crystal, symmetry, theory, mean electronic permittivity
Mg3SnC4O12, R32, r²SCAN, 3.09
half-Heusler HfRhAs, F-43m, r²SCAN, 15.92